At the SevenNet-0 (machine-learned potential) level, Ru2CuAl4 [R-3m] shows a volume of the unit cell (hexagonal axes) of 294.3 Å³ and a number of atoms in the cell of 21.
According to r2SCAN, LaAcO2F2 [P-4m2] has a volume of the unit cell of 100.1 Å³, a number of atoms in the cell of 6 and a volume per atom of 16.68 Å³.
According to HSE06, LaBiO4 [C2/c] has a volume of the unit cell of 353.0 Å³ and a number of formula units Z of 4.
According to r²SCAN+rVV10, BaCoCuP2 [I-4m2] has a volume of the unit cell of 183.8 Å³ and a number of formula units Z of 2.